formula & space group & functional & spectral width of the indefinite-permittivity range [eV] & mean ε2 over 800–2500 nm (interband only, no Drude term) \\
\hline
YInSi & No. 63 & r²SCAN & 0.00 & 43 \\
Sr2Au4Ge3As & P-4m2 & r²SCAN & 0.00 & 39 \\
Ti$_4$PdPt & No. 123 & r²SCAN & 0.00 & 38 \\
CaAg$_2$GaAl & No. 44 & r²SCAN & 0.00 & 23 \\
Ba$_2$Ag$_3$Ge & No. 25 & r²SCAN & 0.00 & 22 \\
Sr$_3$Ag$_{11}$ & No. 71 & r²SCAN & 0.00 & 37 \\
SrNiPdAs$_2$ & No. 129 & r²SCAN & 0.00 & 33 \\
CaMg2Pd9 & P4/mmm & r²SCAN & 0.00 & 34 \\